| Crystal | Space group | System | Functional | Remark | Theoretical band gap E_g [eV] |
|---|---|---|---|---|---|
| FeCuSb | - | (100) thin film, about 8 Å thick, with Mn for the outermost Cu | hybrid DFT (HSE06) | - | 0.0 |
| In4BiNi | P4/mmm | - | DFT (PBEsol) | - | 0.0 |
| MnBaSbF | P4/nmm | - | hybrid DFT (HSE06) | - | 1.6 |
| Sn2SiGe5 | Cm | - | hybrid DFT (HSE06) | - | 0.4 |
| WNb | Amm2 | +1.6% uniaxial strain along [001], other dimensions held | DFT (PBEsol) | - | 0.0 |
| NbTa4MoC6 | P3m1 | - | HSE12s | - | 0.0 |
| HfMnF6 | Fm-3m | spins up-up-down-down | DFT (r2SCAN) | - | 3.8 |
| In7AlSb8 | F-43m | - | M06-HF | - | 4.9 |
| BeAg2SiTeSe3 | P1 | - | DFT (PBEsol) | - | 1.1 |
| Au3AlO6 | C2/m | - | DD-r²SCANH | - | 2.3 |
| AuCs2F4 | P4/mmm | - | hybrid DFT (HSE06) | - | 2.9 |
| ScDy3Tl4S8 | R-3m | - | r²SCAN+rVV10 | 4f levels left out | 1.4 |
| C10H10Cl2N2O8 | P21/c | - | hybrid DFT (HSE06) | - | 3.9 |
| Ga2LaGe2 | P-3m1 | - | hybrid DFT (HSE06) | - | 0.0 |
| Al2InP3 | Cmc21 | - | G0W0 with spin-orbit coupling | - | 2.8 |
| PdO2F | C2221 | +3% biaxial strain in the (010) plane | PBEsol+DMFT | - | 0.0 |